Q: What does r2SCAN+rVV10 give for C17H14F3N3O2S (P-1)?
A: The computed band gap is 3.38 eV.